At the Meep, on r2SCAN+U with the gap of HSE06 level, Sr2NiMoO6 (space group I4/m) (gap: HSE06, wavelength: 248, period: 100, width: 30, height: 180) shows a 248 nm extinction ratio as a wire-grid polarizer of 62.9 dB and a wire-grid polarizer transmittance at 248 nm of 34 %.